compound; space group; system; functional; remark; result; lab value
tetragonal CdSnP2; I-42d, tetragonal; temperature: 300; Boltzmann equation in PET-MAD, on a structure that the potential relaxed and DFT didn't; -; "average κL at 300 K (MLIP, BTE) 17.47 W m-1 K-1; lattice thermal conductivity along the most conductive direction at 300 K from the Boltzmann transport equation with a machine-learned potential 17.77 W m-1 K-1; lowest directional lattice thermal conductivity at 300 K from the Boltzmann transport equation with a machine-learning interatomic potential 17.33 W m-1 K-1; κph anisotropy ratio (max/min, 300 K, MLFF + BTE) 1.03; direction-averaged LTC in the isotopically pure limit at 300 K (MLP-based phonon BTE) 18.38 W m-1 K-1; average phonon linewidth-to-frequency ratio at 300 K from the Boltzmann transport equation with a machine-learned interatomic potential 0.53 %"; thermal conductivity = 14 W/(m K) (chalcopyrite, 300 K)
monoclinic Ca8Zn2Ga; C2/m, monoclinic; -; r2SCAN; -; "PDOS(EF) of calcium 3d orbitals per eV per atom of Ca 0.49; PDOS(EF) of zinc 3d orbitals per eV per atom of Zn 0.003; PDOS(EF) of gallium 4s orbitals per eV per atom of Ga 0.012; PDOS(EF) of gallium 4p orbitals per eV per atom of Ga 0.48"; -
MnCu5Zn6; Immm; -; r2SCAN; -; net spin moment 0.33 Bohr magnetons per atom; -
trigonal CdHgSeS; P3m1, trigonal; 3:3 superlattice; PBEsol; -; mean atomic volume 21.3 Å^3/atom; -
cubic ScRuPtGa; F-43m, cubic; -; r2SCAN; -; "CIELAB lightness L* 73; a* 2; CIE b* 3; CIE 1976 a,b chroma 4"; -
cubic Cd4Se3O; P-43m, cubic; -; PET-OMat-S (machine-learned potential); -; K0 52 GPa; -
Ni4AuGa3; P4/mmm; -; r2SCAN; -; "R at λ = 450 nm 44 %; R at λ = 550 nm 49 %; R at λ = 633 nm 55 %; R at λ = 650 nm 56 %"; -
cubic CaFeSn3; Pm-3n, cubic; double counting: fixed, bands: pbesol, kelvin: 600; PBEsol+DMFT at 600 K with a fixed double counting, paramagnetic; -; "PM-state E_gap (DMFT) 0.0 eV; m*/m_band (DMFT) 2.01; coefficient of the T-linear electronic heat capacity per formula unit in DMFT 24.2 mJ/(mol K²); maximum persistent local moment μ_loc (one Cartesian component, paramagnetic DMFT) 1.00 μ_B; maximum instantaneous local moment along a single axis (DMFT) 1.96 μ_B"; -
BaHfV2O8; P-3m1; -; HSE06; -; "cell length a 5.613 Å; lattice constant c 7.316 Å; calculated density 4.539 g cm⁻³; mean nearest-neighbour distance 1.810 Å"; -
triclinic ZnFeP2O7; P1, triclinic; -; SevenNet-l3i5 (machine-learned potential); -; mean atomic volume 11.8 Å^3/atom; -
triclinic Na6Mo10O33; P-1, triclinic; -; r2SCAN; -; "hole mass mh at 16° off the b-axis 6.5 m_e; hole mass 8° off the a-axis 8.6 m_e; hole effective mass mh* at 7° from the (001) normal 32 m_e"; -
orthorhombic CaPtP; Pmc2_1, orthorhombic; -; HSE06 + SOC; -; "intrinsic Seebeck coefficient at 300 K -21 uV/K; intrinsic Seebeck coefficient at 600 K -20 uV/K; intrinsic Seebeck coefficient at 900 K -27 uV/K"; -
hexagonal SrIn2P2; P6_3/mmc, hexagonal; -; HSE06; -; calculated band-gap energy 0.97 eV; -
monoclinic KAgHfTe2Se; P2_1/m, monoclinic; F_Te defect, Wyckoff 2e, x = 0.78, y = 0.25, z = 0.06; r2SCAN+rVV10 with HSE06 band edges; -; "(+/−) charge transition level above the VBM 0.48 eV; (+/−) charge transition level below the CBM 0.15 eV"; -
monoclinic RbGaH2AsO4F3; C2/c, monoclinic; -; r2SCAN; -; "frequency of the highest phonon mode 3279 cm-1; highest Γ-point LO phonon wavenumber 3279 cm-1; phonon band centre 552 cm-1; Debye temperature from the mean phonon frequency 1060 K; largest frequency gap in the phonon band structure 1954 cm-1; zero-point energy (ZPE) 102.7 meV/atom"; -
monoclinic Co4Ni2Rh3; C2/m, monoclinic; -; r2SCAN; -; DOS(EF) 0.96 per eV per atom; -
tetragonal Ca2CoSi2O7; P-42_1m, tetragonal; -; r2SCAN+U; -; "frequency-pressure slope of the highest phonon mode 7.1 cm-1/GPa; mode Grüneisen parameter of the highest-frequency phonon 0.67; lowest mode gamma of vibrations at 50 cm-1 or higher 0.08; K0 97 GPa"; -
trigonal Ag8Cu; P-3m1, trigonal; Cu_i× defect, 36-atom supercell, Ag-rich conditions; r2SCAN+SOC; doubtful: it includes the strain energy of another functional's geometry; E_form 1.01 eV; -
Zn3Ga3Al; R-3; -; r2SCAN; -; "shortest Zn–Ga distance 2.69 Å; shortest Zn–Al distance 2.78 Å"; -
As2SO6; P21212; -; r2SCAN+rVV10 and r2SCAN; signs depend on the cell's orientation; "piezoelectric coefficient e14 0.05 C/m2; piezoelectric coefficient e25 -0.12 C/m2; piezoelectric coefficient e36 -0.14 C/m2"; -
Sr8MgMn6O20; P1; -; r2SCAN+U; -; "ΔE_hull 72 meV/atom; calculated density 5.06 g cm⁻³"; -
orthorhombic Ti4ZnC2; Cmcm, orthorhombic; -; r2SCAN; -; ρ × λ (worst axis) 29.5 ×10⁻¹⁶ Ω m²; -
Ti2ZrN3; I4/mmm; -; PET-OMAD-S (machine-learned potential); -; mean atomic volume 10.3 Å^3/atom; -
tetragonal Zr3RhZn2; P4/mmm, tetragonal; -; r2SCAN; -; "electric field gradient Vzz at Rh -6.63 ×10²¹ V/m²; quadrupole asymmetry parameter for rhodium 0.00; electric field gradient Vzz at Zn 0.73 ×10²¹ V/m²; quadrupole asymmetry parameter for zinc 0.00; size of the Zn NMR quadrupolar coupling CQ 2.16 MHz; highest zero-field quadrupole resonance frequency of the Zn nuclei 0.647 MHz"; -
SnSbSe; R-3m; -; r2SCAN+rVV10 shifted to the HSE06 gap; -; "long-wavelength limit of the optical refractive index n∞ 5.25; ε∞ 27.6; refractive index n (λ = 589 nm) 4.68; static electronic birefringence 0.809; Δn at 589 nm 0.925; photon energy at which the direct absorption coefficient reaches 1 μm⁻¹ 0.43 eV"; -
tetragonal Sr2Pd4ZnSi3; P-4m2, tetragonal; -; r2SCAN; -; electrical resistivity at 300 K 40.0 μΩ cm; -
tetragonal Y5Ag; P4/mmm, tetragonal; -; r2SCAN; -; "interband imaginary permittivity ε″ at 3 eV 9.6; interband imaginary permittivity ε″ at 5 eV 4.1"; -
tetragonal MgCd2ZnTe4(102); I-42m, tetragonal; -; r2SCAN; -; surface ionization potential (IP) 5.65 eV; -
tetragonal Cs2PbCrBr6; I4/mmm, tetragonal; -; r2SCAN+U+rVV10; -; heat of formation -1.44 eV atom⁻¹; -
monoclinic Ca8Rh2Sn; C2/m, monoclinic; -; r2SCAN; -; "shortest Ca–Rh distance 2.93 Å; shortest Ca–Sn distance 3.30 Å"; -
ZnSnAs2(100) deposited on BaTe3(001); -; -; r2SCAN+rVV10; -; "ideal work of separation 0.85 J m⁻²; shortest interatomic distance across the interface 2.61 Å; interface dipole barrier -0.59 eV"; -
sederholmite (NiSe); -; -; r2SCAN+rVV10; -; "largest local moment 1.11 μ_B; Js 0.00 T; min(E_non-FM) − EFM -161 meV per magnetic atom"; -